DFT results

crystal; symmetry; method; remark; total magnetic moment [μB/formula unit]
Sc5Sn3; P6_3/mcm; r²SCAN+rVV10; -; 0.00
hexagonal AsRuZr; -; DFT-r2SCAN; -; 0.00
Al2Mn9Ti9; P4_2/m; DFT-PBEsol; -; 6.02
AgAuLa2; Fm-3m; DFT-PBE; -; 0.00
Hf2Ru6B; Fm-3m; DFT-r2SCAN; -; 0.00
DyGaPt; Pnma; DFT-PBEsol; other calculations of this phase find no net moment; 4.70
LiO6TaW; Ima2; DFT-r2SCAN; -; 0.00
N4Si2Ti; P-3m1; DFT-r2SCAN; -; 0.00
CsErSSe3; Aem2; DFT-PBEsol; not the ground state; 2.73
CaFeO4; I4_1/a; DFT-r2SCAN; -; 0.00
FeLi3N2; Ibam; RPBE; other calculations of this phase find no net moment; 0.99
Ge2MnOs4V; P4/mmm; DFT-r2SCAN; -; 4.04